First-principles data

CaCr3(BO3)4 in R32 was studied in r²SCAN+U, where its chromium site moment equals 2.23 μB.
An I dopant on a Te site in rock-salt SrTe was studied in r²SCAN+rVV10 with HSE06 band edges, where its ε(+1/0) − E$_{v}$ equals 2.40 eV and its E$_{c}$ − ε(+1/0) equals 0.05 eV.
Within HSE06, a pair made of a missing Al atom and a Ge dopant on an Al site in α-Al$_{2}$O$_{3}$ (remark: Ge_Al–v_Al(+2) can rearrange into a lower defect; the host may rearrange around Ge_Al–v_Al(+2); Ge_Al–v_Al can rearrange into a lower defect) is found to have a defect magnetic moment μ in the q = +2 state of 2 μB.
tetragonal Ga$_{8}$CoZr$_{2}$ in P4/mmm, No. 123 was studied in r2SCAN, where its plasma frequency ω$_{p}$ equals 4.96 eV, its rms electron group velocity at E$_{F}$ equals 6.54 ×10⁵ m/s, its resistivity–mean free path product (ρλ) equals 14.0 ×10⁻¹⁶ Ω m², its minimum plasma frequency equals 3.31 eV, its maximum plasma energy ħω_p equals 5.61 eV and its resistivity–mean free path product along the best axis equals 11.3 ×10⁻¹⁶ Ω m².
A15 CoV$_{3}$ (-1% biaxial strain in the (110) plane) was studied in MEAM (force field), where its V/N equals 12.8 Å3/atom.
monoclinic IrGaSrO$_{5}$ in C2/c, No. 15 was studied in r2SCAN, where its average vibrational frequency of the strontium atoms equals 140 cm⁻¹, its average vibrational frequency of the gallium atoms equals 245 cm⁻¹, its average vibrational frequency of the iridium atoms equals 198 cm⁻¹ and its average vibrational frequency of the oxygen atoms equals 455 cm⁻¹.
Within r²SCAN+SOC, conduction-band electrons in monoclinic Sr$_{2}$SeO$_{4}$F$_{2}$ in C2/c, No. 15 is found to have a highest power factor normalised by the relaxation time at 300 K of 3.2 ×10¹⁰ W/(m K² s), a highest power factor normalised by the relaxation time at 600 K of 8.6 ×10¹⁰ W/(m K² s) and a highest power factor normalised by the relaxation time at 900 K of 15 ×10¹⁰ W/(m K² s).
trigonal Ga$_{2}$Mg$_{2}$Se$_{4}$S in P$\bar{3}$m1, No. 164 was studied in Boltzmann equation in r²SCAN+rVV10, where its off-diagonal fraction κ$_{OD}$/κ$_{L}$ at 300 K (BTE, r2SCAN) equals 3.27 %, its ratio of the largest to the smallest principal lattice thermal conductivity at 300 K in r2SCAN with van der Waals interactions equals 6.46, its lattice thermal conductivity along the least conductive direction at 300 K (BTE, r2SCAN) equals 0.99 W/m-K, its average frequency-normalised phonon broadening at 300 K from r2SCAN including dispersion interactions equals 2.6 % and its r2SCAN BTE lattice thermal conductivity at 300 K, averaged over x, y and z equals 4.59 W/m-K.
Within r²SCAN+U, Cs2NpBr2Cl4 in I4/mmm is found to have an electric field gradient V$_{zz}$ at Cs of 0.94 ×10²¹ V/m², an electric field gradient asymmetry η at the cesium nucleus of 0.00, an absolute value of the nuclear quadrupole coupling constant of cesium of 0.078 MHz, a highest-frequency Cs NQR line of 0.017 MHz, an electric field gradient V$_{zz}$ at Br of 8.13 ×10²¹ V/m² and an electric field gradient asymmetry η at the bromine nucleus of 0.00.
Within r²SCAN shifted to the HSE06 gap, orthorhombic Hf$_{2}$CuNaSe$_{5}$ in Cmcm, No. 63 is found to have a computed optical absorption onset relative to E$_{g}$ of 0.46 eV, an energy at which direct absorption first reaches 10 per micrometre of 2.48 eV, a direct-transition absorption coefficient α(589 nm) of 5.1 per μm and an ideal PCE at 0.5 μm absorber thickness (direct transitions only) of 20.0 %.
Within MACE-MPA-0 (machine-learned potential), tetragonal Co$_{2}$ZrP$_{2}$ in I4/mmm, No. 139 is found to have a G$_{H}$ of 78.99 GPa, a polycrystalline Young's modulus (Hill) of 209.4 GPa, a single-crystal elastic constant C11 of 335.0 GPa, a single-crystal elastic constant C12 of 98.16 GPa, a single-crystal elastic constant C13 of 150.2 GPa and a single-crystal elastic constant C33 of 341.2 GPa.
tetragonal Zn$_{2}$LaBa in P4/mmm, No. 123 was studied in r2SCAN, where its electric field gradient V$_{zz}$ at Ba equals -4.75 ×10²¹ V/m², its electric field gradient asymmetry η at the barium nucleus equals 0.00, its absolute value of the nuclear quadrupole coupling constant of barium equals 27.1 MHz, its highest-frequency Ba NQR line equals 13.6 MHz, its electric field gradient V$_{zz}$ at La equals 7.70 ×10²¹ V/m² and its electric field gradient asymmetry η at the lanthanum nucleus equals 0.00.